DFT results

Within r2SCAN+rVV10, C26H34Br4Ru2 (space group P-1) is found to have a bromine 4p band centre (filled states only, valence band top at zero) of -1.95 eV.
C14H17NO5 (space group #4) was studied in r2SCAN+rVV10, where its electric field gradient (EFG) V_zz at nitrogen nuclei equals -3.23 ×10²¹ V/m², its N-site field-gradient asymmetry parameter equals 0.11, its N NQCC (absolute value) equals 1.60 MHz and its max. NQR freq. (N) equals 1.24 MHz.
Within r2SCAN+rVV10, (Ti0.65Zr0.27Si0.08)O2 glass (remark: a learned potential made the glass) is found to have a mean Z*_O of -2.55 e, a mean Z*_Si of 3.82 e, a mean Z*_Ti of 5.12 e and a mean Z*_Zr of 5.47 e.
Li2PdP2O7 (space group #74) was studied in hybrid DFT (HSE06), where its computed direct band gap equals 2.97 eV and its computed band gap in the presence of spin-orbit coupling equals 2.95 eV.
Within r2SCAN+rVV10, Ca2SnAs2 (space group #127) is found to have a Ca 3d partial density of states at the Fermi level per eV per Ca atom of 0.26, a Sn 5s partial density of states at the Fermi level per eV per Sn atom of 0.27, a Sn 5p partial density of states at the Fermi level per eV per Sn atom of 0.21, an As 4s partial density of states at the Fermi level per eV per As atom of 0.016 and an As 4p partial density of states at the Fermi level per eV per As atom of 0.93.
Ti4ZnGa3 (space group #69) was studied in DFT (r2SCAN), where its imaginary part of the dielectric constant due to interband transitions at 0.5 eV equals 50, its imaginary part of the dielectric constant due to interband transitions at 0.75 eV equals 33, its imaginary part of the dielectric constant due to interband transitions at 1 eV equals 23, its imaginary part of the dielectric constant due to interband transitions at 1.25 eV equals 19, its imaginary part of the dielectric constant due to interband transitions at 1.5 eV equals 19 and its imaginary part of the dielectric constant due to interband transitions at 2 eV equals 17.
Within DFT (r2SCAN), Ag2V2O7 (space group #12) is found to have an electron effective mass of 1.60 m₀.
Fe(NH3)3F3 (space group #14) was studied in hybrid DFT (HSE06), where its computed direct band gap equals 3.98 eV.
Within DFT (r2SCAN), Ag2AuAl (space group P4/nmm) is found to have an Ag 4d partial density of states at the Fermi level per eV per Ag atom of 0.045, an Au 5d partial density of states at the Fermi level per eV per Au atom of 0.083 and an Al 3p partial density of states at the Fermi level per eV per Al atom of 0.31.
CsRbPdH4 (space group #47) was studied in LC-ωPBE, where its lowest zone-centre optic mode frequency (negative when imaginary) equals 49.21 cm-1.
Cu4Zn3Ga2 (space group #166) was studied in DFT (r2SCAN) (remark: metallic, and in good metals electrons carry most of the heat), where its electronic contribution to the thermal conductivity at 300 K (Wiedemann–Franz law) equals 100 W m⁻¹ K⁻¹, its Pugh ratio (K/G) equals 3.19, its longitudinal acoustic velocity equals 4.48 km/s, its v_t equals 2.11 km/s, its average elastic wave velocity v_m equals 2.37 km/s, its Debye temperature (Θ_D) equals 296 K and its lower limit of lattice thermal conductivity equals 0.85 W m⁻¹ K⁻¹.
Within r2SCAN + SOC, Co2Pt2GeSi (space group P4mm) is found to have a total spin magnetisation (μ₀M_spin) of 0.26 T.
Within hybrid DFT (HSE06), the Be-vacancy pair (Be_Ga–V_Ga) in GaN (remark: Be_Ga–v_Ga can rearrange into a lower defect) is found to have a transition level ε(-/2-) measured from the VBM of 1.71 eV, a transition level ε(-/2-) measured down from the CBM of 1.49 eV, a transition level ε(2-/3-) measured from the VBM of 2.16 eV and a transition level ε(2-/3-) measured down from the CBM of 1.04 eV.
Within MACE-MPA-0 (machine-learned potential), Ni3Au3Ga2 (space group #47) is found to have a lowest zone-centre optic mode frequency (negative when imaginary) of 38.88 cm-1.
K3CeY2Se6 (space group C2/m) was studied in r2SCAN+rVV10, where its conduction-band density-of-states effective mass equals 1.6 m₀, its 300 K effective density of conduction-band states N_C equals 4.9e+19 cm⁻³, its energy separation to the next conduction band of the same spin equals 0.03 eV, its energy offset to the CBM of the other spin channel equals 0.06 eV, its m*_DOS,h equals 21 m₀ and its VB effective density of states at 300 K equals 2.4e+21 cm⁻³.
Within DFT (r2SCAN), the (10-11) facet of In2BP3O12 (space group #176) (top layer half a plane of O, then P) is found to have an O surface-atom displacement along the outward normal, referenced to the slab center of -0.04 Å.
Within r2SCAN+rVV10, BaCuTe2 (space group P4/nmm) (remark: metallic, and in good metals electrons carry most of the heat) is found to have a Pugh ratio (K/G) of 2.61, a longitudinal acoustic velocity of 3.16 km/s, a v_t of 1.59 km/s, an average elastic wave velocity v_m of 1.78 km/s, a Debye temperature (Θ_D) of 170 K and a lower limit of lattice thermal conductivity of 0.36 W m⁻¹ K⁻¹.
Within DFT (r2SCAN), OsAl2 (space group I4/mmm) is found to have an average volume per atom of 13.8 Å³/atom.
Zr4Ta2Al3C3 (space group #15) was studied in DFT (r2SCAN), where its average volume per atom equals 16.1 Å³/atom.
BaAuP (space group #194) was studied in r2SCAN+rVV10, where its electric field gradient (EFG) V_zz at barium nuclei equals -5.18 ×10²¹ V/m², its Ba-site field-gradient asymmetry parameter equals 0.00, its Ba NQCC (absolute value) equals 29.6 MHz, its max. NQR freq. (Ba) equals 14.8 MHz, its electric field gradient (EFG) V_zz at phosphorus nuclei equals -7.50 ×10²¹ V/m² and its P-site field-gradient asymmetry parameter equals 0.00.
ZrS2 (space group #166) was studied in r2SCAN+rVV10, where its 11 component of the elastic stiffness tensor in Voigt notation equals 141 GPa, its 12 component of the elastic stiffness tensor in Voigt notation equals 29.1 GPa, its 13 component of the elastic stiffness tensor in Voigt notation equals 9.2 GPa, its 33 component of the elastic stiffness tensor in Voigt notation equals 34.5 GPa, its 44 component of the elastic stiffness tensor in Voigt notation equals 5.6 GPa and its 14 component of the elastic stiffness tensor in Voigt notation equals 0.0 GPa.
Within r2SCAN+rVV10, CaBiAuSe3 (space group #11) is found to have an imaginary part of the dielectric constant due to interband transitions at 3 eV of 17 and an imaginary part of the dielectric constant due to interband transitions at 5 eV of 8.2.
Ag2CuSbO4 (space group C2/m) was studied in r2SCAN+rVV10, where its computed band-gap energy equals 0.00 eV.
Hole carriers in K3Rh(C2O4)2Cl2·4H2O (space group #12) was studied in HSE06 + SOC (remark: The holes are so heavy that they may hop rather than move in bands, which the calculation assumes), where its S at carrier concentration 1e+18 cm⁻³ and T = 300 K equals 719 μV K⁻¹, its S at carrier concentration 1e+19 cm⁻³ and T = 300 K equals 520 μV K⁻¹, its S at carrier concentration 1e+20 cm⁻³ and T = 300 K equals 322 μV K⁻¹ and its S at carrier concentration 1e+21 cm⁻³ and T = 300 K equals 120 μV K⁻¹.